First-principles data

At the r²SCAN with HSE06 band edges level, C on O's site in calcite-type ScBO3 (R-3c) shows a number of unpaired electrons per defect of charge +4 of 0.00, a number of unpaired electrons per defect of charge +3 of 1, a number of unpaired electrons per defect of charge +2 of 0.00, a number of unpaired electrons per defect of charge +1 of 1, a number of unpaired electrons per defect of charge 0 of 0.00 and a number of unpaired electrons per defect of charge -1 of 1.
At the r²SCAN with HSE06 band edges level, Sr vacancy in Sr3P6O6N8 (P-3) (site 2d at 1/3 2/3 0.12) shows a number of unpaired electrons per defect of charge 0 of 0.00, a number of unpaired electrons per defect of charge -1 of 1 and a number of unpaired electrons per defect of charge -2 of 0.00.